First-principles data

r2SCAN+U predicts that Zn3Fe2O7 (Cmc21) has a total spin moment of 0.00 μB per formula unit. rVV10 predicts that trigonal Hf2ZrVSe8 (P-3m1, #164) (remark: another spin order may be lower) has a net magnetic moment per formula unit of 1.09 μB. PBEsol+SOC gives SrEuAu2Zn4Ge2 (Amm2) (remark: another spin order may be lower) a net magnetic moment per formula unit of 6.77 μB. DFT (PBE) predicts that monoclinic VTiNbO6 (Cm, #8) has a magnetic moment of 2.00 μB per formula unit. optB86b-vdW gives perovskite-type AgTiO2F a magnetic moment of 0.00 μB per formula unit. HSE06 hybrid DFT gives tetragonal LiBF4 (I41/a, #88) a total magnetic moment per formula unit of 0.00 μB. r2SCAN meta-GGA gives tetragonal MgMnAu2 (P4/mmm, #123) a net magnetic moment of 0.00 μB per formula unit. r2SCAN meta-GGA gives hexagonal ScNbGaC (P-6m2, #187) a net moment of 0.00 μB per formula unit. HSE06 hybrid DFT gives orthorhombic CuGeO3 (Pmma, #51) (remark: the magnetic order is undecided) a magnetic moment per formula unit of 0.00 μB. PBE+U predicts that rhombohedral Sr3AuVO6 (R-3c, #167) has a magnetic moment of 0.00 μB per formula unit. r2SCAN meta-GGA predicts that monoclinic Cd3Cr2Si4O14 (C2, #5) (remark: another spin order may be lower) has a total magnetic moment of 6.00 μB per formula unit. r2SCAN meta-GGA predicts that monoclinic GaAlSe3 (Cm, #8) has a magnetic moment of 0.00 μB/formula unit. r2SCAN meta-GGA predicts that TiAl4C4 (P-3m1) has a net magnetic moment of 0.00 μB per formula unit. r2SCAN meta-GGA predicts that cubic TlBaHfTaO6 (F-43m, #216) has a magnetic moment per formula unit of 0.00 μB. DFT (PBEsol) gives Mn4N (Pm-3m) (remark: doubtful) a net moment per formula unit of 1.52 μB. r2SCAN meta-GGA predicts that orthorhombic CeSi2P6 (Cmc21, #36) has a total spin moment of 1.00 μB per formula unit.